Computed values

| compound | space group | theory | remark | result |
|---|---|---|---|---|
| AlIn | P4/mmm | GGA-PBE | - | cell volume 44.10 Å³; number of formula units Z 1 |
| La2Y3ScS9 | P3m1 | HSE06 hybrid DFT | - | volume of the conventional unit cell 357.6 Å³; number of atoms in the cell 15 |
| Pb2FeNbO6 | P4/mmm | GGA-PBE | doubtful | unit cell volume (10 atoms) 131.9 Å³ |
| Sc2ZrCoCu2Al3 | Amm2 | r2SCAN meta-GGA | - | cell volume 292.9 Å³; number of atoms in the cell 18 |
| InGa3Se4Te2 | Cm | r2SCAN meta-GGA | - | cell volume V 580.8 Å³; number of formula units Z 2 |
| Po4S5O3 | P-43m | GGA-PBEsol | - | conventional cell volume (Z = 1) 241.2 Å³ |
| SrAgSi | P-6m2 | r2SCAN meta-GGA | - | unit cell volume (3 atoms) 75.33 Å³ |
| C16H11ClO | P1 | PET-OMAD-S+D3(BJ) (machine-learned potential) | - | unit cell volume (Z = 1) 279.1 Å³; volume per atom 9.624 Å³ |
| MnRuAs | Pnma | r2SCAN meta-GGA | - | unit cell volume 180.0 Å³; number of formula units Z 4 |
| MgCdTe2 | R3m | PET-OMat-S (machine-learned potential) | - | cell volume V (hexagonal axes, 24 atoms) 850.9 Å³; volume per atom 35.45 Å³ |
| RaZrF6 | Fm-3m | r2SCAN meta-GGA | - | volume of the unit cell 830.1 Å³; number of formula units Z 4 |
| zinc-blende ZnO | - | DFT-LDA | - | unit cell volume 90.41 Å³; number of formula units Z 4 |